DFT results

Formula & Symmetry & Theory & Conventional cell volume (Z = 4) [Å³] & Volume per atom [Å³] \\
\hline
orthorhombic NiSiY & #62 & r²SCAN & 203.5 & 16.96 \\